Formula & Symmetry & System & Theory & Remark & Result \\
\hline
2H-molybdenum disulphide & - & complex formed by a sulfur monovacancy and tungsten incorporated on the molybdenum sublattice & HSE06 & - & defect magnetic moment μ in the q = 0 state 0 μ_B; defect magnetic moment μ in the q = -1 state 1 μ_B \\
MgO (magnesia) & - & complex formed by sodium incorporated on the magnesium sublattice and aluminum incorporated on the magnesium sublattice & HSE06 & - & defect magnetic moment μ in the q = 0 state 0 μ_B \\
α-quartz SiO2 & P3221 & Al on Si's site next to Mg on Si's site & HSE06 & - & defect magnetic moment μ in the q = -1 state 0 μ_B; defect magnetic moment μ in the q = -2 state 1 μ_B \\
rutile GeO2 & P42/mnm & O vacancy & HSE06 & - & defect magnetic moment μ in the q = +2 state 0 μ_B; defect magnetic moment μ in the q = 0 state 0 μ_B \\
Ge (germanium) & - & complex formed by a substitutional silicon atom and a substitutional indium atom & HSE06 & - & defect magnetic moment μ in the q = -1 state 0 μ_B \\
ZnO (zinc(II) oxide) & - & complex formed by lithium incorporated on the zinc sublattice and gallium incorporated on the zinc sublattice & HSE06 & - & defect magnetic moment μ in the q = 0 state 0 μ_B \\
monoclinic zirconium dioxide & P2$_{1}$/c & complex formed by interstitial oxygen and a hydrogen interstitial defect & HSE06 & - & defect magnetic moment μ in the q = +1 state 0 μ_B; defect magnetic moment μ in the q = -1 state 0 μ_B; defect magnetic moment μ in the q = -3 state 0 μ_B \\
2H-tungsten disulphide & - & complex formed by molybdenum incorporated on the tungsten sublattice and carbon incorporated on the sulfur sublattice & HSE06 & - & defect magnetic moment μ in the q = 0 state 0 μ_B; defect magnetic moment μ in the q = -1 state 1 μ_B; defect magnetic moment μ in the q = -2 state 0 μ_B \\
c-indium(III) oxide & - & complex formed by zinc incorporated on the indium sublattice and silicon incorporated on the indium sublattice & HSE06 & the host may rearrange around Si_In–Zn_In(+2) & defect magnetic moment μ in the q = +2 state 2 μ_B \\
CdTe (cadmium telluride) & - & complex formed by a cadmium monovacancy and phosphorus incorporated on the tellurium sublattice & HSE06 & the host may rearrange around P_Te–v_Cd(+1); P_Te–v_Cd can rearrange into a lower defect & defect magnetic moment μ in the q = +1 state 0 μ_B \\
GaN (gallium(III) nitride) & - & complex formed by sulfur incorporated on the nitrogen sublattice and aluminum incorporated on the gallium sublattice & HSE06 & - & defect magnetic moment μ in the q = +1 state 0 μ_B \\
θ-Al2O3 & C2/m & N on O's site next to a vacancy of Al & HSE06 & N_O–v_Al can rearrange into a lower defect & defect magnetic moment μ in the q = +3 state 1 μ_B; defect magnetic moment μ in the q = +1 state 1 μ_B; defect magnetic moment μ in the q = 0 state 2 μ_B; defect magnetic moment μ in the q = -2 state 2 μ_B \\
zircon-type hafnium orthosilicate & - & titanium incorporated on the hafnium sublattice & HSE06 & - & defect magnetic moment μ in the q = +1 state 1 μ_B; defect magnetic moment μ in the q = 0 state 0 μ_B; defect magnetic moment μ in the q = -1 state 1 μ_B; defect magnetic moment μ in the q = -2 state 2 μ_B \\